[r²SCAN] CdB2O4 [C2/c]: formation energy = -2.22 eV/atom
[r²SCAN] Fe₄Na₆O₉ [C2]: formation energy = -1.64 eV/atom
[r²SCAN] OsFeSi₂ [P4/mmm]: formation energy = -0.25 eV/atom
[r2SCAN+D3] tetradymite (Bi₂Te₂S): formation energy = -0.34 eV/atom
[PBE] SnMnFe₂ [Cmcm]: formation energy = 0.08 eV/atom
[r²SCAN] Zn₁₂Lu [I4/mmm]: formation energy = -0.18 eV/atom
[rVV10] InPd₂Au [P3m1]: formation energy = -0.05 eV/atom
[PBEsol] InB3N4 [P-43m]: formation energy = -0.35 eV/atom
[WC] TiSiC₂ [R3m]: formation energy = -0.11 eV/atom
[r²SCAN] PrAuSn [P63mc]: formation energy = -0.92 eV/atom
[rev-vdW-DF2] Ca(OCN)2 [Immm]: formation energy = -1.18 eV/atom
[r²SCAN] ZnP₂H₂ [C2]: formation energy = -0.15 eV/atom
[r²SCAN] GaOF [Pmn2₁]: formation energy = -2.40 eV/atom
[PBE+U] VFeO₃ [R3c]: formation energy = -2.06 eV/atom
[PBE] ZnK₂Cl₄ [P2₁]: formation energy = -1.70 eV/atom
[r2SCAN+U] Mn₂KF₇ [Cmce]: formation energy = -2.79 eV/atom